r2SCAN meta-GGA gives Sc5Al (P-6m2) a unit cell volume (Z = 1) of 138.2 Å³.
r2SCAN meta-GGA predicts that Pd$_3$AuBi (P2$_1$/m) has a unit cell volume (Z = 2) of 174.1 Å³.
r2SCAN meta-GGA predicts that SrCuAl (C2/m) has a unit cell volume (12 atoms) of 292.3 Å³.
MACE-MPA-0 (machine-learned potential) predicts that CsRbK2ZnAs2 (R3m) has a unit cell volume (hexagonal axes) of 875.3 Å³, a number of formula units Z of 3 and a volume per atom of 41.68 Å³.
DFT-LDA predicts that ZrS2 (R-3m) has a unit cell volume (hexagonal axes, Z = 6) of 382.8 Å³.
r²SCAN+SOC gives rock-salt indium nitride (Fm$\bar{3}$m) a unit cell volume of 100.9 Å³, a number of formula units Z of 4 and a volume per atom of 12.61 Å³.
optB86b-vdW predicts that Ti$_3$Mo$_3$C$_2$N$_4$ (P3m1) has a unit cell volume of 120.5 Å³ and a number of atoms in the cell of 12.
r2SCAN meta-GGA predicts that Zn$_3$Al$_2$ (Fddd) has a unit cell volume of 619.2 Å³, a number of formula units Z of 8 and a volume per atom of 15.48 Å³.
rev-vdW-DF2 predicts that PtTiNb$_2$S$_8$ (P3m1) has a unit cell volume of 228.5 Å³, a number of atoms in the cell of 12 and a volume per atom of 19.04 Å³.
r2SCAN meta-GGA predicts that Sc$_4$NiRh$_3$ (P4/mmm) has a unit cell volume (8 atoms) of 130.6 Å³ and a volume per atom of 16.32 Å³.
PBE+U predicts that Gd$_5$Ga$_6$Al$_9$ (R$\bar{3}$m) has a unit cell volume (hexagonal axes) of 1186 Å³ and a number of formula units Z of 3.
r²SCAN+U+rVV10 gives NH4Co(HCO2)Cl2 (C2/c) a unit cell volume of 553.4 Å³ and a number of formula units Z of 4.
revPBE+D3 gives La$_4$Cu$_6$MnS$_{10}$ (P$\bar{1}$) (remark: D3 may have made this false) a unit cell volume of 382.8 Å³, a number of formula units Z of 1 and a volume per atom of 18.23 Å³.
MACE-MPA-0 (machine-learned potential) predicts that Nb$_4$CNS$_2$ (P$\bar{3}$m1) has a unit cell volume of 108.4 Å³, a number of atoms in the cell of 8 and a volume per atom of 13.55 Å³.
DFT (PBEsol) gives Hf4CN3 (I4/mmm) a unit cell volume (Z = 2) of 184.8 Å³.
r²SCAN+U predicts that RbNa$_2$TiF$_6$ (Pnnm) has a unit cell volume of 304.0 Å³, a number of formula units Z of 2 and a volume per atom of 15.20 Å³.